Calculated properties

In the lab, Al2Se3 (defect wurtzite, P63mc) shows a band gap of 3.1 eV (300 K). Calculations on Al<sub>2</sub>Se<sub>3</sub> [#33] with PBE0 yield a calculated band gap E<sub>g</sub> of 2.5 eV.
Calculations on Fe<sub>5</sub>Co<sub>6</sub>Ge [#71] with r2SCAN yield a K<sub>0</sub> of 197 GPa.
As measured, HgSe (tiemannite, F-43m) has a density of 8.3 g/cm³. Calculations on HgSe [C2] with r2SCAN+D3(BJ) yield a lattice parameter a of 7.476 Å, a lattice parameter b of 4.319 Å, a lattice parameter c of 9.808 Å, a calculated density of 8.795 g/cc, an average distance from each atom to its closest neighbor of 2.518 Å and an average distance between Se and its 2 nearest neighbours of 2.518 Å.
Calculations on LiBiZnO<sub>4</sub> [#74] with r2SCAN yield a ⟨q<sub>Bader</sub>⟩(Li) of 0.91 e, a ⟨q<sub>Bader</sub>⟩(Bi) of 2.53 e, a ⟨q<sub>Bader</sub>⟩(Zn) of 1.35 e and a ⟨q<sub>Bader</sub>⟩(O) of -1.20 e.
Calculations on Ca<sub>3</sub>Ir<sub>2</sub>Si<sub>3</sub> [#62] with r2SCAN yield a density of states at the Fermi level with spin-orbit coupling of 0.50 per eV per atom and a cohesion energy calculated with SO coupling of 4.93 eV atom⁻¹.
With PBEsol, we obtain for Ca<sub>4</sub>Ta<sub>2</sub>O<sub>9</sub> [#176] a min. optical phonon freq. at Γ (imag. as negative) of -81.39 cm⁻¹, an ε<sub>∞</sub> (isotropic average) of 3.788, a directionally averaged long-wavelength refractive index of 1.946 and a n<sub>e</sub> − n<sub>o</sub> of -0.133.
Calculations on Ti2Ru3Al [P4/mmm] (+2.4% biaxial strain in the (001) plane) with HSE06 yield a D(E) averaged from about 0.2 eV below to about 0.2 eV above E<sub>F</sub> of 0.331 states/eV per atom, a strain energy per atom of 24.90 meV/atom and a ⟨σ<sub>∥</sub>⟩ (tension positive) of 11.23 GPa.
With r2SCAN+U+rVV10, we obtain for NiPd(NH<sub>3</sub>)<sub>4</sub>(C<sub>2</sub>O<sub>4</sub>)<sub>2</sub>·4H<sub>2</sub>O [#23] a Weiss temperature θ<sub>W</sub> of -1.5 K.
With HSE06, we obtain for C<sub>10</sub>H<sub>8</sub>N<sub>4</sub>O<sub>14</sub>SYb<sub>2</sub> [#15] a calculated band gap E<sub>g</sub> of 3.9 eV.
With HSE06, we obtain for the (010) face of Ni<sub>3</sub>Mo<sub>2</sub>O<sub>8</sub>(SeO<sub>3</sub>) [#2] (terminated by half a layer of O, with Se beneath, from the bulk band edges) a valence band maximum below the vacuum level of 8.2 eV.
Calculations on V<sub>Ca</sub> in CaZn<sub>3</sub>O<sub>4</sub> [#8] with HSE06 (remark: further charges may be stable) yield an E(3+/2+) - E<sub>VBM</sub> of 0.12 eV, an E<sub>CBM</sub> - E(3+/2+) of 2.90 eV, an E(2+/0) - E<sub>VBM</sub> of 1.11 eV, an E<sub>CBM</sub> - E(2+/0) of 1.92 eV, an E(0/-) - E<sub>VBM</sub> of 1.82 eV and an E<sub>CBM</sub> - E(0/-) of 1.20 eV.
Calculations on ordered CuIn<sub>0.5</sub>Al<sub>0.5</sub>SeS [#5] with HSE06 yield a net magnetization of 0.0 μ_B/atom.
Calculations on Co<sub>2</sub>Pt<sub>3</sub> [#139] with r2SCAN yield a Drude plasma energy ħΩ_p of 6.60 eV, a root-mean-square Fermi velocity of 5.85 ×10⁵ m/s, an interconnect figure of merit ρλ of 7.83 ×10⁻¹⁶ Ω m², a lowest plasma frequency ω<sub>p</sub> of 5.12 eV, a maximum plasma frequency of 7.23 eV and a ρ<sub>0λ</sub> along the best axis of 6.32 ×10⁻¹⁶ Ω m².
With r2SCAN+U+rVV10, we obtain for triclinic C7H9CoNO7 [P-1] an average volume of nitrogen atoms by Bader partitioning of 12.1 Å^3, an average volume of hydrogen atoms by Bader partitioning of 3.0 Å^3, an average volume of cobalt atoms by Bader partitioning of 9.4 Å^3, an average volume of carbon atoms by Bader partitioning of 7.9 Å^3 and an average volume of oxygen atoms by Bader partitioning of 16.2 Å^3.
Calculations on H<sub>3</sub>BOF<sub>4</sub> [#2] with rVV10 (remark: without LO-TO splitting) yield a highest phonon wavenumber at q = 0 (without LO–TO splitting) of 3129 cm⁻¹.
With r2SCAN+rVV10, we obtain for C<sub>22</sub>H<sub>16</sub>Cd<sub>2</sub>N<sub>6</sub>O<sub>8</sub> [#2] an E_above_hull of 211 meV/atom, an energy of cohesion of 5.15 eV atom⁻¹ and a calculated density of 2.14 g/cc.